Computed values

Task: estimate the r2SCAN meta-GGA result for C14 ZrFe2 [No. 194].
Answer: Fermi-level DOS projected onto Zr 4d orbitals (per eV per Zr atom) 0.55 and Fermi-level DOS projected onto Fe 3d orbitals (per eV per Fe atom) 0.41

Task: estimate the r2SCAN meta-GGA result for ScCo6Ga5 [No. 65].
Answer: Fermi-level DOS projected onto Sc 3d orbitals (per eV per Sc atom) 0.13, Fermi-level DOS projected onto Co 3d orbitals (per eV per Co atom) 0.42, Fermi-level DOS projected onto Ga 4s orbitals (per eV per Ga atom) 0.013 and Fermi-level DOS projected onto Ga 4p orbitals (per eV per Ga atom) 0.11

Task: estimate the r2SCAN meta-GGA result for Sc4P3S [Pm-3m].
Answer: Fermi-level DOS projected onto Sc 3d orbitals (per eV per Sc atom) 0.35, Fermi-level DOS projected onto P 3p orbitals (per eV per P atom) 0.064 and Fermi-level DOS projected onto S 3p orbitals (per eV per S atom) 0.041

Task: estimate the r2SCAN meta-GGA result for Ni3Ir2Cu [Fddd].
Answer: Fermi-level DOS projected onto Ni 3d orbitals (per eV per Ni atom) 1.02, Fermi-level DOS projected onto Ir 5d orbitals (per eV per Ir atom) 1.06 and Fermi-level DOS projected onto Cu 3d orbitals (per eV per Cu atom) 0.28